DFT results

Calculations on the gallium aluminum arsenide GaAl3As4 (space group P-43m) with PBEsol yield a volume of the conventional unit cell of 183.0 Å³, a number of formula units Z of 1 and a volume per atom of 22.88 Å³.

Calculations on Nb5Ge4 (space group Pnma) with r2SCAN yield a volume of the conventional unit cell of 603.4 Å³ and a number of atoms in the cell of 36.

With HSE06, we obtain for BaZn2 (space group Imma) a volume of the conventional unit cell of 324.0 Å³ and a number of formula units Z of 4.

Calculations on Bi2SbAs3 (space group Cm) with SevenNet-l3i5 (machine-learned potential) yield a volume of the conventional unit cell of 712.0 Å³, a number of formula units Z of 4 and a volume per atom of 29.67 Å³.

Calculations on ZrNi2As2 (space group I4/mmm) with r2SCAN yield a volume of the conventional unit cell of 149.9 Å³, a number of atoms in the cell of 10 and a volume per atom of 14.99 Å³.

Calculations on Na2CaHfTe4 (space group P2/m) with PET-MAD-S 1.6+D3(BJ) (machine-learned potential) yield a volume of the conventional unit cell (Z = 1) of 236.1 Å³.

Calculations on Sn2HfRuO6 (space group Fm-3m) with MACE-MPA-0 (machine-learned potential) yield a volume of the conventional unit cell of 536.9 Å³ and a number of formula units Z of 4.

Calculations on Ca3RuFe2O9 (space group P4/mmm) with SevenNet-0 (machine-learned potential) yield a volume of the conventional unit cell of 176.1 Å³, a number of formula units Z of 1 and a volume per atom of 11.74 Å³.

With r2SCAN+rVV10, we obtain for C8H7BrO3 (space group C2/c) a volume of the conventional unit cell of 1584 Å³ and a number of formula units Z of 8.

Calculations on MgLa2SiO6 (space group P4/mmm) with SevenNet-l3i5 (machine-learned potential) yield a volume of the conventional unit cell of 113.2 Å³ and a number of formula units Z of 1.

With r2SCAN+rVV10, we obtain for intermetallic TaRhCu2Ni2 (space group Imm2) a volume of the conventional unit cell (12 atoms) of 145.4 Å³.

Calculations on intermetallic FePtNi (space group I4mm) with HSE06 (remark: doubtful: it relaxed to a cell whose proportions differ from the given one's by over 8%) yield a volume of the conventional unit cell (Z = 2) of 78.69 Å³.

Calculations on the platinum silver boride Pt2AgB (space group P-3m1) with PBEsol yield a volume of the conventional unit cell (Z = 1) of 56.48 Å³.

With r2SCAN+rVV10, we obtain for the magnesium tungsten sulfide MgW2S7 (space group C2) a volume of the conventional unit cell (Z = 2) of 560.8 Å³.

Calculations on the sodium aluminum niobium oxide NaAlNb2O6 (space group P4/mmm) with MACE-MPA-0 (machine-learned potential) yield a volume of the conventional unit cell (Z = 1) of 131.0 Å³.

With r2SCAN, we obtain for the tantalum tungsten titanium carbide Ta2WTiC2 (space group Pm) a volume of the conventional unit cell (6 atoms) of 79.01 Å³ and a volume per atom of 13.17 Å³.

With SevenNet-0 (machine-learned potential), we obtain for HfTi2GeO8 (space group Cm) a volume of the conventional unit cell of 293.0 Å³ and a number of atoms in the cell of 24.

Calculations on tetragonal BaO2 with vdW-DF-cx yield a volume of the conventional unit cell of 98.95 Å³ and a number of formula units Z of 2.

Calculations on BaGeSi3O9 (space group P-6c2) with PBE yield a volume of the conventional unit cell of 373.6 Å³ and a number of formula units Z of 2.

Calculations on MgCuVO4 (space group Cmcm) with r2SCAN+D3(BJ)-ATM yield a volume of the conventional unit cell of 304.2 Å³ and a number of atoms in the cell of 28.

Calculations on intermetallic LaYInGa (space group P4mm) with MACE-MPA-0 (machine-learned potential) yield a volume of the conventional unit cell (Z = 1) of 107.6 Å³.

Calculations on PbCrO4 (space group I41/a) with r2SCAN yield a volume of the conventional unit cell (Z = 4) of 335.3 Å³ and a volume per atom of 13.97 Å³.

With r2SCAN, we obtain for the yttrium niobium oxide YNbO4 (space group C2/m) a volume of the conventional unit cell of 367.0 Å³ and a number of formula units Z of 4.

With PBEsol, we obtain for intermetallic Ca2InSn (space group P4/mmm) a volume of the conventional unit cell of 107.5 Å³ and a number of atoms in the cell of 4.